Task: estimate the r2SCAN+rVV10 result for RuAl(110) on Y2O3(110) (bixbyite structure) (remark: this method failed a lab check: a work of adhesion's change between two substrates).
Answer: work of separation 1.36 J/m2, min(W_sep, 2γ_metal) 1.36 J/m2 and wetting angle 120 degrees

Q: What does HSE03 give for Hf4RuCo (I422)?
A: The calculated bandgap is 0.00 eV.

Task: estimate the DFT-LDA result for Y4SnN2S (P-6m2).
Answer: density of states within about 0.4 eV of the Fermi energy 0.332 states/eV per atom

Task: estimate the r2SCAN+rVV10 result for the (111) surface of Cu2CdSnTe2Se2 (Fmm2) (outermost layer a half-occupied layer of Se, subsurface Cd).
Answer: WF 5.02 eV

Q: What does r2SCAN meta-GGA give for MnFeN2 (I-42d)?
A: The Curie temperature TC is 1090 K, the mean-field estimate of the ordering temperature is 1550 K, the paramagnetic Curie temperature θp is -1830 K and the energy span of the magnon dispersion is 487 meV.

Q: What does r2SCAN meta-GGA give for Pt5ZnAl2 (Cmmm)?
A: The mean Bader effective charge QB of Pt is -0.99 e, the mean Bader effective charge QB of Zn is 0.63 e and the mean Bader effective charge QB of Al is 2.15 e.

Task: estimate the r2SCAN meta-GGA result for Ca3PN (Pnma) (at 600 K).
Answer: phonon thermal conductivity (κph) 1.9 W/(m·K), isotope-pure lattice thermal conductivity (LTC) 1.9 W/(m·K), lattice thermal conductivity at a crystallite size of 100 nm 1.7 W/(m·K), lattice thermal diffusivity αL 0.97 mm²/s, constant-volume heat capacity 1.93 MJ/(m³ K) and anharmonic phonon linewidth as a percentage of phonon frequency (weighted by heat capacity) 5.8

Q: What does r2SCAN meta-GGA give for BaLaMg10 (Pmmm)?
A: The single-crystal elastic constant C11 is 76.3 GPa, the single-crystal elastic constant C12 is 16.6 GPa, the single-crystal elastic constant C13 is 15.6 GPa, the single-crystal elastic constant C22 is 57.7 GPa, the single-crystal elastic constant C23 is 22.6 GPa and the single-crystal elastic constant C33 is 57.0 GPa.

Q: What does r2SCAN + spin-orbit coupling give for holes in the valence band of Lu3TaO7 (P-1)?
A: The Seebeck coefficient S at T = 900 K and doping concentration 1e+18 cm⁻³ is 800 uV/K, the Seebeck coefficient S at T = 900 K and doping concentration 1e+19 cm⁻³ is 602 uV/K, the Seebeck coefficient S at T = 900 K and doping concentration 1e+20 cm⁻³ is 404 uV/K and the Seebeck coefficient S at T = 900 K and doping concentration 1e+21 cm⁻³ is 207 uV/K.

Task: estimate the r2SCAN + spin-orbit coupling result for negative charge carriers (e⁻) in Hg3Se2S (Cc) (remark: The undoped crystal's own electrons and holes change the coefficient by 10 μV/K or more up to 10¹⁸ per cm³ at 300 K, up to 10¹⁹ at 600 K and up to 10¹⁹ at 900 K, and the second set's often at heavier doping and lower temperature too. Those values hang on the gap, and on giving electrons and holes the same relaxation time. r2SCAN can close a real gap. HSE06 gives these bands no gap).
Answer: Seebeck coefficient S at T = 300 K and doping concentration 1e+18 cm⁻³ -64 uV/K, Seebeck coefficient S at T = 300 K and doping concentration 1e+19 cm⁻³ -64 uV/K and Seebeck coefficient S at T = 300 K and doping concentration 1e+20 cm⁻³ -22 uV/K

Q: What does r2SCAN+D3(BJ) give for SbGa3Se6 (P21/m)?
A: The ρ is 5.349 g cm⁻³, the mean nearest-neighbor separation is 2.470 angstrom, the lattice parameter a is 10.93 angstrom, the lattice parameter b is 3.821 angstrom, the length of lattice vector c is 12.61 angstrom and the angle β between the conventional lattice vectors a and c is 108.3 degrees.

Q: What does PET-OMat (a learned potential that was trained on PBE), at its own relaxed structure and not DFT's give for InP?
A: The E_f is -0.23 eV atom⁻¹.
In the lab, InP (F-43m) shows a formation enthalpy of -22 kcal/mol.

Q: What does HSE06 hybrid DFT give for Cu9Cd3GeSb3S13 (R3)?
A: The calculated minimum direct energy gap is 2.18 eV, the ρ is 4.92 g cm⁻³ and the E_compound − E_competing phases is 19 meV atom⁻¹.

Task: estimate the r2SCAN meta-GGA result for AlTi2O5 (C2/m).
Answer: bulk modulus 198 GPa

Task: estimate the HSE06+BSE result for Mg3ZnGe2O8 (P-3m1).
Answer: lowest direct exciton binding energy 0.613 eV and refractive index at 589 nm including excitonic effects 1.821

Q: What does r2SCAN meta-GGA give for Ca2AuIn8 (P4/mmm)?
A: The minimum Au–In interatomic distance is 2.87 angstrom, the nearest-neighbour In–In distance is 3.17 angstrom and the minimum Ca–In interatomic distance is 3.26 angstrom.

Task: estimate the r2SCAN meta-GGA result for LiSrSbS3 (P21/c).
Answer: m*_DOS (electrons) 0.52 m_e, NC (300 K) 9.3e+18 cm^-3, E_CB2 − E_CB1 0.28 eV, hole effective mass 1.4 m_e, hole density-of-states effective mass 1.7 m_e and Nv at 300 K 5.7e+19 cm^-3

Task: estimate the HSEsol result for YAuSe2 (R-3m).
Answer: calculated bandgap 2.34 eV

Task: estimate the r2SCAN meta-GGA result for SrCuSi2 (P21/m).
Answer: shear modulus 51.6 GPa, Young's modulus 126 GPa, negative ratio of transverse to axial strain 0.22, ρ 4.47 g cm⁻³, hydrostatic bulk modulus 73.8 GPa and universal elastic anisotropy (AU) 0.55

Q: What does r2SCAN+U give for PaPu4O10 (I4/m)?
A: The number of electrons in occupied 6d states per Pa atom is 1.5, the occupied Pa 6d band centre relative to EF is -5.68 eV, the number of electrons in occupied 5f states per Pa atom is 1.5, the occupied Pa 5f band centre relative to EF is -4.03 eV, the number of electrons in occupied 6d states per Pu atom is 1.3 and the occupied Pu 6d band centre relative to EF is -5.28 eV.

Task: estimate the r2SCAN meta-GGA result for LaNi2In3 (P6/mmm).
Answer: 400–700 nm absorption cross section per volume of a sphere in water in the small-particle limit 18 μm²/μm³ and 700–1350 nm absorption cross section per volume of a sphere in water in the small-particle limit 6.1 μm²/μm³

Task: estimate the r2SCAN meta-GGA result for Er2Ni2Sn (P4/mbm).
Answer: bulk modulus 98 GPa

Q: What does MS-PBEl give for NbV2 (I41/amd)?
A: The density of states within about 0.4 eV of the Fermi energy is 1.266 states/eV per atom.

Task: estimate the r2SCAN meta-GGA result for CaNiIn (Pnma).
Answer: unscreened free-carrier plasma energy ħω_p 3.93 eV, smallest eigenvalue of the unscreened plasma frequency tensor 3.08 eV, position of the lowest plasmon resonance 4.81 eV, width of the transparent region above the plasmon frequency 0.00 eV, negative of the ratio of the real to the imaginary part of the permittivity at 633 nm 0.30 and percentage of solar radiation absorbed by an opaque slab 37 %